ordered Mg0.5Hg0.5S (space group No. 26) by r2SCAN => formation enthalpy -0.92 eV per atom
Sc2Nb3Ge4 (scandium niobium germanide) (space group No. 14) by r2SCAN => orbital-resolved DOS at EF for Sc 3d (eV⁻¹ per Sc atom) 0.49, orbital-resolved DOS at EF for Nb 4d (eV⁻¹ per Nb atom) 0.76, orbital-resolved DOS at EF for Ge 4s (eV⁻¹ per Ge atom) 0.006, orbital-resolved DOS at EF for Ge 4p (eV⁻¹ per Ge atom) 0.11
BLiN2Na2 (space group No. 139) by r2SCAN => calculated density 1.908 g/cc, mean nearest-neighbour (NN) spacing 1.909 Å, a-axis lattice constant 3.837 Å, lattice constant c 10.85 Å, average Li-site bond length (20 nearest neighbors) 3.082 Å
FIrS (space group No. 160) by r2SCAN+rVV10 shifted to the HSE06 gap => calculated onset–gap separation (E_onset − E_gap) 0.96 eV, threshold energy for direct absorption of 10 per micrometer 3.45 eV, direct optical absorption coefficient α at λ = 589 nm 0.00 per μm, maximum theoretical PV efficiency for a 0.5-micrometer-thick absorber (direct absorption only) 1.4 %
ZnO (space group F-43m) by r2SCAN => magnetic moment 0.00 μ_B/atom [measured: ZnO (P63mc): saturation moment per atom 0.0045 μB (298 K, defect-induced, 480 nm sputtered oxygen-tuned film; thicker films diamagnetic, SQUID magnetometry)]
Ba2Zn2In (space group C2/c) by HSE06 => average volume per atom 31.9 A^3/atom
Na3SmBr6 (sodium samarium bromide) (space group No. 148), point defect Na_i by r2SCAN+rVV10 with HSE06 band edges (remark: further charges may be stable) => no. of unpaired electrons for defect charge +1 0.00, no. of unpaired electrons for defect charge 0 1
intermetallic CrMnRh6 (space group No. 123) by r2SCAN => d ln M/d ln V 1.09, modulus of hydrostatic compression 227 GPa